Computed values

* CsNiPS₄ in #140: r2SCAN meta-GGA Eg (r2SCAN, no SOC) 1.25 eV